First-principles data

At the r²SCAN+U level, CuMnTeO6 [Pna21] shows a shear modulus of 76 GPa and a Young's modulus of 202 GPa.

At the a dielectric-dependent hybrid + SOC level, the LaScO3/LaAlxIn1−xO3 (x = 0.5) heterojunction on LaAl0.5In0.5O3(001) (remark: this method failed a lab check: barrier for electrons) shows an electron barrier from the first layer into the second of -0.028 eV.

At the HSE06 + SOC level, KCu3Se2 [C2/m] shows a undoped Seebeck coefficient (600 K) of -337 μV/K and a undoped Seebeck coefficient (900 K) of -241 μV/K.

According to r²SCAN with HSE06 band edges, a Rb-site vacancy in RbZn4(BO3)3 [P2/c] (remark: further charges may be stable) has a transition level above valence band (0/-1) of 1.26 eV and a transition level below conduction band (0/-1) of 3.50 eV.

At the HSE level, Co on Ge's site in amorphous GeO2 (remark: this method missed its lab check; a learned potential made the glass) shows a standard deviation over sites of the vertical level above valence band (charge +1 to 0) of 0.66 eV, a standard deviation over sites of the vertical level above valence band (charge 0 to -1) of 0.11 eV, a standard deviation over sites of the vertical level above valence band (charge -1 to 0) of 0.30 eV and a standard deviation over sites of the vertical level above valence band (charge -2 to -1) of 0.46 eV.

According to r²SCAN+rVV10 with HSE06 band edges, Li replacing Zn in ordered Cd0.8Zn0.2Se [R3m] (in the growth that favours it most) (remark: further charges may be stable) has a formation energy with Fermi level in mid gap of 0.03 eV.

According to r²SCAN, Y6Zn23 [Fm-3m] has a mean phonon frequency (Y) of 136 cm-1 and a mean phonon frequency (Zn) of 138 cm-1.

At the GGA-PBEsol level, Mn5Ir [C2/m] (remark: not the ground state; without LO-TO splitting) shows a highest zone-center phonon of 293 cm⁻¹.

According to HSE, the (10-1) surface plane of C6H3Li2N3O7 [P21] (outermost layer H (out of LiH), subsurface H (out of NH), CO (out of LiCO2N), CH, a half layer of O, LiON (out of LiCO2N), C, O, N (out of NH), CON, Li (out of LiH) and O, from the bulk band edges) has a surface electron affinity of 3.32 eV.

According to r²SCAN+rVV10, DyCo(CN)6·4H2O [Cmcm] (remark: 4f levels left out) has an energy above hull of 204 meV/atom and a density of 2.48 g/cm³.

At the rVV10 level, a two-dimensional crystal of Cu2TiTe3 [P21/m] (1 layer) shows a work function of 4.48 eV.

According to HSE, a Ta–vacancy defect pair (Ta_W–V_W) in 2H-WS2 [P63/mmc] (remark: shallow levels aren't counted) has a highest stable charge of -1 e.